Calculated properties

We ran DFT (PBEsol) on Na2CoNiO4 in P-3m1 (remark: another spin order may be lower) and found that its total magnetic moment is 1.01 μB/formula unit.